Ca2CdSb2 [No. 6] by r2SCAN+rVV10 → conventional cell volume 1313 Å³, number of formula units Z 9
Ni2In-type MnFeGe by DFT-r2SCAN → conventional cell volume (Z = 2) 79.91 Å³
V3Mn3Ga2 [No. 224] by DFT-r2SCAN → conventional cell volume 219.7 Å³, number of atoms in the cell 16
ScNbMoC3 [No. 156] by DFT-PBEsol → conventional cell volume (Z = 1) 65.76 Å³
Rb2AgSbCl6 [Fm-3m] by DFT-r2SCAN → conventional cell volume (Z = 4) 1195 Å³, volume per atom 29.87 Å³
Sr3Ni2Cu4P6 [No. 139] by DFT-r2SCAN → conventional cell volume 511.2 Å³, number of formula units Z 2
KBaFeO2 [P4/nmm] by DFT-r2SCAN → conventional cell volume (Z = 2) 204.9 Å³
Lu2ScAuO6 [No. 2] by DFT-PBEsol → conventional cell volume 122.9 Å³, number of atoms in the cell 10, volume per atom 12.29 Å³
GdNiIn [No. 189] by DFT-r2SCAN → conventional cell volume 183.6 Å³, number of formula units Z 3, volume per atom 20.40 Å³
Sn2GeSiO8 [Pmmm] by DFT-r2SCAN → conventional cell volume 125.3 Å³, number of formula units Z 1
K3CdB5O10 [No. 14] by revPBE (remark: it relaxed far from the starting structure) → conventional cell volume (76 atoms) 1199 Å³
Ga3AlO6 [No. 33] by DFT-r2SCAN → conventional cell volume (40 atoms) 394.4 Å³, volume per atom 9.860 Å³